{"compound": "ScCu₂Zn₂", "space_group": "P2₁/m", "method": "r2SCAN", "E_above_hull [meV/atom]": 78, "cohesive energy [eV per atom]": 3.17, "N(E_F) [per eV per atom]": 0.36, "band-structure Sommerfeld coefficient γ_band [mJ/(mol K²)]": 4.30, "calculated density [g/cm³]": 6.57}
{"compound": "BaSrInO₃Cl", "space_group": "P4/nmm", "method": "a learned potential, harmonic, at constant volume, on a structure that the potential relaxed and DFT didn't", "harmonic phonon heat capacity at 298 K calculated with a machine-learned potential [J/(mol K)]": 152.6}
{"compound": "CrIrTe", "space_group": "Cmcm", "method": "PBEsol+DMFT", "Sommerfeld parameter γ [mJ/(mol K²)]": 3.426}
{"compound": "La3Pd4Ge2Si2", "space_group": "Immm", "method": "r2SCAN", "E_above_hull [meV/atom]": 35, "cohesive energy [eV per atom]": 5.07, "N(E_F) [per eV per atom]": 0.67, "band-structure Sommerfeld coefficient γ_band [mJ/(mol K²)]": 17.4, "calculated density [g/cm³]": 7.49}
{"compound": "La₅PtGe₂", "space_group": "Pbam", "method": "r2SCAN", "E_above_hull [meV/atom]": 12, "cohesive energy [eV per atom]": 5.04, "N(E_F) [per eV per atom]": 0.62, "band-structure Sommerfeld coefficient γ_band [mJ/(mol K²)]": 11.68, "calculated density [g/cm³]": 7.22, "formation energy with SOC [eV per atom]": -0.904}
{"compound": "Ca₂In₃Sn₃", "space_group": "R-3m", "method": "r²SCAN, harmonic", "upper edge divided by lower edge of the lowest-frequency gap in the r2SCAN phonon spectrum (set to 1 without a gap)": 1.5, "r2SCAN-calculated energy of zero-point motion [meV/atom]": 17.7, "lattice vibrational entropy (r2SCAN, T = 298 K) [J/(mol K)]": 379.2}
{"compound": "La₂NiPtO₆", "space_group": "P2₁/c", "method": "r²SCAN+U", "constant-volume heat capacity at 50 K [J/(mol K)]": 37, "constant-volume heat capacity at 100 K [J/(mol K)]": 93, "constant-volume heat capacity at 200 K [J/(mol K)]": 166, "constant-volume heat capacity at 298 K [J/(mol K)]": 202, "constant-volume heat capacity at 600 K [J/(mol K)]": 235, "constant-volume heat capacity at 1000 K [J/(mol K)]": 244}
{"compound": "Sc₂Si₃", "space_group": "Fdd2", "method": "r2SCAN", "E_above_hull [meV/atom]": 87, "cohesive energy [eV per atom]": 5.02, "N(E_F) [per eV per atom]": 0.33, "band-structure Sommerfeld coefficient γ_band [mJ/(mol K²)]": 3.90, "calculated density [g/cm³]": 3.50}
{"compound": "hexagonal Ge2Sb2Te5", "space_group": "P-3m1", "method": "r²SCAN+rVV10", "E_above_hull [meV/atom]": 29, "cohesive energy [eV per atom]": 2.99, "N(E_F) [per eV per atom]": 0.06, "band-structure Sommerfeld coefficient γ_band [mJ/(mol K²)]": 1.26, "calculated density [g/cm³]": 6.27, "formation energy with SOC [eV per atom]": -0.070, "observed": "density = 6.441 g/cm³ (trigonal, X-ray density), formation enthalpy = -96.16 kJ/mol, or -0.1107 eV/atom (layered tetradymite-like, 298 K, silver-saturated, extrapolated from 455-505 K, EMF of galvanic cells)"}
{"compound": "anti-CdI2-type Ti₂O", "system": "under uniaxial strain of +1% in the [1-100] direction", "method": "PBEsol+DMFT", "Sommerfeld parameter γ [mJ/(mol K²)]": 3.006}
{"compound": "TiIr₂Be", "space_group": "Fm-3m", "method": "r2SCAN", "E_above_hull [meV/atom]": 0.0, "cohesive energy [eV per atom]": 6.57, "N(E_F) [per eV per atom]": 0.018, "band-structure Sommerfeld coefficient γ_band [mJ/(mol K²)]": 0.16, "calculated density [g/cm³]": 14.13, "formation energy with SOC [eV per atom]": -0.872}
{"compound": "Ta₅W₄Mn", "space_group": "P4/mmm", "method": "r2SCAN", "E_above_hull [meV/atom]": 30, "cohesive energy [eV per atom]": 7.57, "N(E_F) [per eV per atom]": 0.57, "band-structure Sommerfeld coefficient γ_band [mJ/(mol K²)]": 13.3, "calculated density [g/cm³]": 17.26, "formation energy with SOC [eV per atom]": -0.082}
{"compound": "WRhPt₄", "space_group": "Pmmm", "method": "r2SCAN", "E_above_hull [meV/atom]": 63, "cohesive energy [eV per atom]": 6.22, "N(E_F) [per eV per atom]": 0.69, "band-structure Sommerfeld coefficient γ_band [mJ/(mol K²)]": 9.72, "calculated density [g/cm³]": 19.64, "formation energy with SOC [eV per atom]": -0.184}
{"compound": "Cs₄Mn₂PdF₁₂", "space_group": "I4₁/amd", "method": "r²SCAN+U", "constant-volume heat capacity at 50 K [J/(mol K)]": 156, "constant-volume heat capacity at 100 K [J/(mol K)]": 268, "constant-volume heat capacity at 200 K [J/(mol K)]": 372, "constant-volume heat capacity at 298 K [J/(mol K)]": 416, "constant-volume heat capacity at 600 K [J/(mol K)]": 458, "constant-volume heat capacity at 1000 K [J/(mol K)]": 467}
{"compound": "orthorhombic MoGe₂", "method": "r2SCAN", "constant-volume heat capacity at 50 K [J/(mol K)]": 11.4, "constant-volume heat capacity at 100 K [J/(mol K)]": 39.3, "constant-volume heat capacity at 200 K [J/(mol K)]": 62.4, "constant-volume heat capacity at 298 K [J/(mol K)]": 68.7, "constant-volume heat capacity at 600 K [J/(mol K)]": 73.2, "constant-volume heat capacity at 1000 K [J/(mol K)]": 74.4}
{"compound": "InAl₂BiSb₂", "space_group": "I-4m2", "method": "r²SCAN+rVV10, quasi-harmonic to first order, at constant pressure, with the electrons' part, if any", "constant-pressure heat capacity C_p at 300 K computed with the r2SCAN functional [J/(mol K)]": 140.4}
{"compound": "Sr8CoIrAu2", "space_group": "I4/mmm", "method": "PBEsol+DMFT", "Sommerfeld parameter γ [mJ/(mol K²)]": 8.76}
{"compound": "Ni₇Pd", "space_group": "P-6m2", "method": "r2SCAN", "E_above_hull [meV/atom]": 84, "cohesive energy [eV per atom]": 4.50, "N(E_F) [per eV per atom]": 1.37, "band-structure Sommerfeld coefficient γ_band [mJ/(mol K²)]": 25.84, "calculated density [g/cm³]": 9.59}
{"compound": "Al₄Se₃S₂", "space_group": "C2/m", "system": "element: Al", "method": "a learned potential, harmonic, at constant volume, without any electrons' part, on a structure that the potential relaxed and DFT didn't", "harmonic phonon heat capacity at 298 K calculated with a machine-learned potential [J/(mol K)]": 205.2}
{"compound": "V₂S₃", "space_group": "R-3c", "method": "PBEsol+DMFT", "Sommerfeld parameter γ [mJ/(mol K²)]": 4.510}
{"compound": "NbIn", "space_group": "P2₁/m", "method": "r2SCAN", "E_above_hull [meV/atom]": 77, "cohesive energy [eV per atom]": 4.45, "N(E_F) [per eV per atom]": 0.34, "band-structure Sommerfeld coefficient γ_band [mJ/(mol K²)]": 1.60, "calculated density [g/cm³]": 8.79}
{"compound": "Tl₃AsS₃", "space_group": "R3m", "method": "r²SCAN+rVV10", "constant-volume heat capacity at 50 K [J/(mol K)]": 93.1, "constant-volume heat capacity at 100 K [J/(mol K)]": 130.9, "constant-volume heat capacity at 200 K [J/(mol K)]": 158.2, "constant-volume heat capacity at 298 K [J/(mol K)]": 166.6, "constant-volume heat capacity at 600 K [J/(mol K)]": 172.2, "constant-volume heat capacity at 1000 K [J/(mol K)]": 173.6}
{"compound": "La₅Ru₂Zn", "space_group": "I4/mcm", "method": "r2SCAN", "E_above_hull [meV/atom]": 43, "cohesive energy [eV per atom]": 4.50, "N(E_F) [per eV per atom]": 1.02, "band-structure Sommerfeld coefficient γ_band [mJ/(mol K²)]": 19.28, "calculated density [g/cm³]": 7.18}
{"compound": "HfTa₂", "space_group": "P6₃/mmc", "method": "r2SCAN", "E_above_hull [meV/atom]": 70, "cohesive energy [eV per atom]": 7.36, "N(E_F) [per eV per atom]": 1.66, "band-structure Sommerfeld coefficient γ_band [mJ/(mol K²)]": 11.76, "calculated density [g/cm³]": 15.19, "formation energy with SOC [eV per atom]": 0.062}
{"compound": "FeNiAs", "space_group": "P4/nmm", "method": "r2SCAN", "E_above_hull [meV/atom]": 77, "N(E_F) [per eV per atom]": 0.69, "band-structure Sommerfeld coefficient γ_band [mJ/(mol K²)]": 4.86, "calculated density [g/cm³]": 8.13}
{"compound": "NaAc4Co3O12", "space_group": "Im-3", "method": "r²SCAN+U", "E_above_hull [meV/atom]": 22, "N(E_F) [per eV per atom]": 0.09, "band-structure Sommerfeld coefficient γ_band [mJ/(mol K²)]": 4.2, "calculated density [g/cm³]": 8.87, "formation energy with SOC [eV per atom]": -2.509}
{"compound": "Cd3ZnS4", "space_group": "I-42m", "method": "r²SCAN, quasi-harmonic to first order, at constant pressure, with the electrons' part, if any", "constant-pressure heat capacity C_p at 300 K computed with the r2SCAN functional [J/(mol K)]": 184.8}
{"compound": "Ti₂NbAl₃(11-20) surface", "space_group": "P-3m1", "system": "4.5 Å thick film", "method": "PBEsol+DMFT", "Sommerfeld parameter γ [mJ/(mol K²)]": 21.684}
{"compound": "C₁₆H₁₂FeN₆S₄", "space_group": "P2₁/c", "method": "r²SCAN+rVV10", "50 K vibrational entropy [J/(mol K)]": 78, "100 K vibrational entropy [J/(mol K)]": 195, "200 K vibrational entropy [J/(mol K)]": 386, "298 K vibrational entropy [J/(mol K)]": 546, "600 K vibrational entropy [J/(mol K)]": 928, "1000 K vibrational entropy [J/(mol K)]": 1299}
{"compound": "Pt2SbSe3", "space_group": "P-3m1", "method": "r2SCAN", "E_above_hull [meV/atom]": 89, "cohesive energy [eV per atom]": 3.97, "N(E_F) [per eV per atom]": 0.31, "band-structure Sommerfeld coefficient γ_band [mJ/(mol K²)]": 4.38, "calculated density [g/cm³]": 9.63, "formation energy with SOC [eV per atom]": -0.377}
{"compound": "ordered Mg₀.₅Zn₀.₅GeO₃", "space_group": "C2/c", "method": "r2SCAN", "50 K vibrational entropy [J/(mol K)]": 4.5, "100 K vibrational entropy [J/(mol K)]": 19.5, "200 K vibrational entropy [J/(mol K)]": 55.5, "298 K vibrational entropy [J/(mol K)]": 87.5, "600 K vibrational entropy [J/(mol K)]": 160.0, "1000 K vibrational entropy [J/(mol K)]": 220.0}
{"compound": "MgFe₂", "space_group": "P6₃/mmc", "method": "r2SCAN", "E_above_hull [meV/atom]": 149, "cohesive energy [eV per atom]": 3.53, "N(E_F) [per eV per atom]": 0.42, "band-structure Sommerfeld coefficient γ_band [mJ/(mol K²)]": 2.97, "calculated density [g/cm³]": 5.20}